Simulation summary

derived from diffusion Monte Carlo on cohesion (with LDA's fixed nodes) and from the RPA on formation and cohesion (on r²SCAN's orbitals) predicts that PON (I212121) has an amount by which the random phase approximation underestimates the cohesive energy of 0.26 eV atom⁻¹.
derived from diffusion Monte Carlo on cohesion (with LDA's fixed nodes) and from the RPA on formation and cohesion (on r²SCAN's orbitals) gives Ca2(CN2)I2 (C2/m, no. 12) an amount by which the random phase approximation underestimates the cohesive energy of 0.26 eV atom⁻¹.